Calculated properties

compound, symmetry, system, theory, Re(ñ) of the film at 193 nm, Im(ñ) of the film at 193 nm
Y3InRh4O12, #6, "gap: own, wavelength: 193, period: 100, width: 30, height: 150", "r2SCAN with the gap of VASP's r2SCAN, with independent particles", 2.05, 1.39